Calculated properties

Q: What does SevenNet-0 (machine-learned potential) give for MoWCo4Ni2 (Cmmm)?
A: The cell volume is 189.7 Å³ and the number of atoms in the cell is 16.

Q: What does r²SCANh give for rhombohedral Sc2GeTe4 (#166)?
A: The cell volume (hexagonal axes) is 630.0 Å³ and the number of formula units Z is 3.